{"compound": "triclinic Ge5O8(OH)4", "space_group": "P-1, #2", "method": "r²SCAN+rVV10", "ρ_calc [g/cc]": 5.35, "decomposition energy ΔE_d (compound minus competing phases) [meV/atom]": 26, "crystal binding energy relative to isolated atoms [eV/atom]": 4.68}
{"compound": "AlSiOxNy glass (Al:Si = 73:27, O:N = 57:43)", "method": "r²SCAN+rVV10", "remark": "a learned potential made the glass", "volumetric mass density [g/cc]": 3.025, "modulus of elasticity [GPa]": 176.835, "⟨CN_cation⟩": 4.222, "mean bond length [Å]": 1.809, "formation energy E_f [eV/atom]": -2.267}
{"compound": "amorphous Ge37Sb14Te49", "method": "r²SCAN+rVV10", "remark": "a learned potential made the glass", "volumetric mass density [g/cc]": 5.608, "modulus of elasticity [GPa]": 26.555, "average coordination number": 2.937, "mean bond length [Å]": 2.739, "formation energy E_f [eV/atom]": 0.058}
{"compound": "monoclinic Ca2FePdO6", "space_group": "P2_1/c, #14", "method": "r²SCAN+U", "ρ_calc [g/cc]": 5.03}
{"compound": "tetragonal Zr3Ag2Zn2", "space_group": "I4/mmm, #139", "method": "r²SCAN", "ρ_calc [g/cc]": 7.92, "decomposition energy ΔE_d (compound minus competing phases) [meV/atom]": 35, "crystal binding energy relative to isolated atoms [eV/atom]": 3.87, "total DOS at the Fermi energy [per eV per atom]": 0.52}
{"compound": "Si0.37Hf0.34Al0.29O1.855 glass", "method": "r²SCAN+rVV10", "remark": "a learned potential made the glass", "volumetric mass density [g/cc]": 4.941, "modulus of elasticity [GPa]": 102.486, "⟨CN_cation⟩": 4.829, "mean bond length [Å]": 1.877, "formation energy E_f [eV/atom]": -3.262}
{"compound": "RhCu2Al", "space_group": "F-43m", "method": "r²SCAN", "ρ_calc [g/cc]": 8.470, "mean NN distance [Å]": 2.539, "cell length a [Å]": 5.863, "mean distance between the rhodium site and the 8 closest atoms [Å]": 2.539}
{"compound": "tetragonal Mg2Cd3TeS4", "space_group": "I-4m2, #119", "method": "r²SCAN", "ρ_calc [g/cc]": 4.10, "decomposition energy ΔE_d (compound minus competing phases) [meV/atom]": 42, "crystal binding energy relative to isolated atoms [eV/atom]": 3.14}
{"compound": "amorphous Si73Y27 oxynitride with 34% N", "method": "r²SCAN+rVV10", "remark": "a learned potential made the glass", "volumetric mass density [g/cc]": 3.503, "modulus of elasticity [GPa]": 135.236, "⟨CN_cation⟩": 4.656, "mean bond length [Å]": 1.926, "formation energy E_f [eV/atom]": -2.513}
{"compound": "rhombohedral BaZnOTe", "space_group": "R3m, #160", "method": "rev-vdW-DF2", "ρ_calc [g/cc]": 5.57, "decomposition energy ΔE_d (compound minus competing phases) [meV/atom]": -26}
{"compound": "amorphous Si44Ge16Se26Te14", "method": "r²SCAN+rVV10", "remark": "a learned potential made the glass", "density d [g/cc]": 3.90}
{"compound": "MgMo2O7", "space_group": "R-3", "method": "r²SCAN", "ρ_calc [g/cc]": 2.87, "decomposition energy ΔE_d (compound minus competing phases) [meV/atom]": 15, "crystal binding energy relative to isolated atoms [eV/atom]": 5.59}
{"compound": "hexagonal AcRh6Sn4", "space_group": "P-6m2, #187", "method": "r²SCAN", "ρ_calc [g/cc]": 10.62, "decomposition energy ΔE_d (compound minus competing phases) [meV/atom]": 3, "crystal binding energy relative to isolated atoms [eV/atom]": 5.05, "total DOS at the Fermi energy [per eV per atom]": 0.37}
{"compound": "Na18MnV5Cl36", "space_group": "P-1", "method": "HSE", "ρ_calc [g/cc]": 1.99, "decomposition energy ΔE_d (compound minus competing phases) [meV/atom]": 2}
{"compound": "MgCdI4", "space_group": "P-3m1", "method": "r²SCAN+rVV10", "ρ_calc [g/cc]": 5.08, "decomposition energy ΔE_d (compound minus competing phases) [meV/atom]": 2, "crystal binding energy relative to isolated atoms [eV/atom]": 2.46}
{"compound": "Sb0.19Te0.405Se0.405 glass", "method": "a learned potential", "volumetric mass density [g/cc]": 5.411, "atomic density [atoms/nm³]": 30.514, "average coordination number": 2.534}
{"compound": "double perovskite NaCa2IO6", "method": "r²SCAN+rVV10", "ρ_calc [g/cc]": 4.33, "decomposition energy ΔE_d (compound minus competing phases) [meV/atom]": -38, "crystal binding energy relative to isolated atoms [eV/atom]": 4.46}
{"compound": "triclinic Cu4SnGeS6", "space_group": "P1, #1", "system": "superlattice with 1/1 periodicity", "method": "GGA-PBEsol", "ρ_calc [g/cc]": 4.708, "mean NN distance [Å]": 2.268, "cell length a [Å]": 6.493, "b [Å]": 6.500, "unit-cell edge length c [Å]": 6.528, "mean bond length at the Sn site for 4-fold coordination [Å]": 2.452}
{"compound": "amorphous Hf50Si23Lu14Al13 oxide", "method": "r²SCAN+rVV10", "remark": "a learned potential made the glass", "density d [g/cc]": 7.04}
{"compound": "SmCuSn", "space_group": "P63/mmc", "method": "r²SCAN", "ρ_calc [g/cc]": 8.06, "decomposition energy ΔE_d (compound minus competing phases) [meV/atom]": 38, "total DOS at the Fermi energy [per eV per atom]": 0.26}
{"compound": "CaSnI4", "space_group": "C2/m", "method": "rev-vdW-DF2", "ρ_calc [g/cc]": 4.551, "mean NN distance [Å]": 3.145, "cell length a [Å]": 15.89, "b [Å]": 4.475, "unit-cell edge length c [Å]": 7.832, "angle between the a and c axes of the conventional cell [degrees]": 119.2}
{"compound": "hexagonal Pt2Te3", "space_group": "P6_3/mmc, #194", "method": "r²SCAN+D4", "ρ_calc [g/cc]": 10.94, "decomposition energy ΔE_d (compound minus competing phases) [meV/atom]": 115, "total DOS at the Fermi energy [per eV per atom]": 0.59}
{"compound": "VO2F", "space_group": "Cc", "method": "r²SCAN", "ρ_calc [g/cc]": 3.49, "decomposition energy ΔE_d (compound minus competing phases) [meV/atom]": 54, "crystal binding energy relative to isolated atoms [eV/atom]": 5.40}
{"compound": "orthorhombic RbAg2F4", "space_group": "Fddd, #70", "method": "r²SCAN", "ρ_calc [g/cc]": 5.09, "decomposition energy ΔE_d (compound minus competing phases) [meV/atom]": 75, "crystal binding energy relative to isolated atoms [eV/atom]": 3.14, "total DOS at the Fermi energy [per eV per atom]": 0.18}
{"compound": "orthorhombic SiO2 (silica)", "space_group": "Fdd2, #43", "method": "r²SCAN", "ρ_calc [g/cc]": 2.84, "decomposition energy ΔE_d (compound minus competing phases) [meV/atom]": 53, "crystal binding energy relative to isolated atoms [eV/atom]": 6.42, "experiment": "SiO2 (hexagonal): density 2650 kg/m³ (298 K); SiO2 (α-quartz, P3121): cohesive energy 6.41 eV per atom"}
{"compound": "trigonal SrLa2W2ReN9", "space_group": "P3c1, #158", "method": "r²SCAN", "ρ_calc [g/cc]": 8.94, "decomposition energy ΔE_d (compound minus competing phases) [meV/atom]": 49}
{"compound": "Al0.68Hf0.2Nb0.12O1.72 glass", "method": "r²SCAN+rVV10", "remark": "a learned potential made the glass", "density d [g/cc]": 5.08}
{"compound": "rhombohedral Li4Ta3NbO12", "space_group": "R3, #146", "method": "r²SCAN", "ρ_calc [g/cc]": 6.75, "decomposition energy ΔE_d (compound minus competing phases) [meV/atom]": 1, "crystal binding energy relative to isolated atoms [eV/atom]": 6.44}
{"compound": "LaCu2In2", "space_group": "C2/m", "method": "GGA-PBEsol", "ρ_calc [g/cc]": 7.85, "decomposition energy ΔE_d (compound minus competing phases) [meV/atom]": 38, "total DOS at the Fermi energy [per eV per atom]": 0.54}
{"compound": "tetragonal LaCo4B4", "space_group": "P4_2/n, #86", "method": "r²SCAN", "ρ_calc [g/cc]": 7.33, "crystal binding energy relative to isolated atoms [eV/atom]": 5.65}
{"compound": "orthorhombic PbHgCd4O4(BO3)2", "space_group": "Pnma, #62", "method": "r²SCAN", "ρ_calc [g/cc]": 7.45, "decomposition energy ΔE_d (compound minus competing phases) [meV/atom]": 13, "crystal binding energy relative to isolated atoms [eV/atom]": 4.21}
{"compound": "monoclinic TiWO4", "space_group": "C2/m, #12", "method": "r²SCAN", "ρ_calc [g/cc]": 6.631, "mean NN distance [Å]": 1.890, "cell length a [Å]": 12.44, "b [Å]": 3.944, "unit-cell edge length c [Å]": 6.417, "angle between the a and c axes of the conventional cell [degrees]": 109.8}